DFT results

MnP2O7 [P2_1] by HSE06 hybrid DFT => calculated E_g (direct) 3.31 eV
CsBe2ScF8 [R-3] by r2SCAN meta-GGA => energy above hull (E_hull) 9 meV/atom, E_coh 5.32 eV per atom, ρ_calc 3.11 g/cm³
BaLa2S4 [I-42d] by r2SCAN+rVV10 => ⟨q_Bader⟩(Ba) 1.42 e, ⟨q_Bader⟩(La) 1.91 e, ⟨q_Bader⟩(S) -1.31 e
ZnIn2Te2S2 [P1] by HSE06 with spin–orbit coupling => undoped Seebeck coefficient at 900 K -508 μV/K
Pt2InP [P-4m2] by r2SCAN+rVV10 => E_form -0.30 eV per atom
CaMgCu10 [Pmmm] by r2SCAN meta-GGA => bulk modulus B 111 GPa
β-K2CO3 by r2SCAN meta-GGA (remark: elastically unstable) => ρ_calc 2.47 g/cm³; vs experiment: K2CO3 (monoclinic, P21/c): density = 2.428 g/cm³
ScMgZn10 [Pmmm] by r2SCAN meta-GGA => modulus of rigidity 49.3 GPa, modulus of elasticity in tension 124 GPa, Poisson ratio (ν) 0.26, ρ_calc 6.36 g/cm³, bulk modulus B 87.0 GPa, universal anisotropy index A^U 0.25
Ga4SnS7 [Pc], missing S atom, site 2a at 0.36 0.42 0.69 by DD-RSH-CAM (remark: further charges may be stable) => ε(2+/0) − E_v 1.21 eV, E_c − ε(2+/0) 2.57 eV, ε(0/2-) − E_v 2.95 eV, E_c − ε(0/2-) 0.83 eV
AuSbTe2 [R-3m] by r2SCAN+rVV10 => ρλ product along the least favorable axis 13.9 ×10⁻¹⁶ Ω m²
(101)-oriented BeAlH5 surface [P2_1] by r2SCAN meta-GGA (remark: may be polar) => surface energy 1.16 J/m²
TlSrVS4 [P2_1/m] by r2SCAN+rVV10 => Tl 6s electron count per atom (filled states) 1.9, centre of gravity of the occupied Tl 6s states with respect to the top of the valence band -3.61 eV, Tl 6p electron count per atom (filled states) 0.9, V 3d electron count per atom (filled states) 3.7, centre of gravity of the occupied V 3d states with respect to the top of the valence band -2.30 eV, S 3p electron count per atom (filled states) 4.7
AcPd2F8 [Immm] by r2SCAN meta-GGA => ⟨q_Bader⟩(Pd) 1.40 e, ⟨q_Bader⟩(Ac) 2.53 e, ⟨q_Bader⟩(F) -0.66 e
Ba2ThPoO6 [R-3] by r2SCAN shifted to the HSE06 gap => RI at 589 nm (polarization ⊥ c) 2.22, index of refraction for c-polarized light (589 nm) 2.19
ScIrB4 [Pbam] by r2SCAN meta-GGA => R at λ = 450 nm 44 %, R at λ = 550 nm 41 %, R at λ = 633 nm 41 %, R at λ = 650 nm 41 %
Hf2W2C3 [C2/m] by r2SCAN meta-GGA => Hf 5d electron count per atom (filled states) 2.9, W 5d electron count per atom (filled states) 4.8, W 5d-band center vs. E_F (occupied states) -3.79 eV, C 2p electron count per atom (filled states) 3.3, C 2p-band center vs. E_F (occupied states) -4.72 eV